{"compound": "MoOCl4", "space_group": "I4", "method": "r2SCAN+rVV10", "volume of the unit cell [Å³]": 273.6, "number of atoms in the cell": 12, "volume per atom [Å³]": 22.80}
{"compound": "B2S2Te", "space_group": "I41md", "method": "DFT-PBEsol", "volume of the unit cell (Z = 4) [Å³]": 327.3}
{"compound": "SnGe3O8", "space_group": "C2/m", "method": "SevenNet-l3i5 (machine-learned potential)", "volume of the unit cell [Å³]": 250.2, "number of atoms in the cell": 24}
{"compound": "ZrSn3Se6Te2", "space_group": "P3m1", "method": "r2SCAN+rVV10", "volume of the unit cell [Å³]": 333.5, "number of formula units Z": 1, "volume per atom [Å³]": 27.79}
{"compound": "BaIr2Si2", "space_group": "I4/mmm", "method": "DFT-r2SCAN", "volume of the unit cell [Å³]": 205.3, "number of atoms in the cell": 10}
{"compound": "CaSrSTe", "space_group": "R3m", "method": "rVV10", "volume of the unit cell (hexagonal axes, 12 atoms) [Å³]": 361.8, "volume per atom [Å³]": 30.15}
{"compound": "beta-SbO2", "space_group": "C2/c", "method": "DFT (LDA)", "volume of the unit cell (24 atoms) [Å³]": 299.7}
{"compound": "Pb2TiSnO6", "space_group": "Pmm2", "method": "DFT-PBEsol", "volume of the unit cell [Å³]": 131.1, "number of atoms in the cell": 10, "volume per atom [Å³]": 13.11}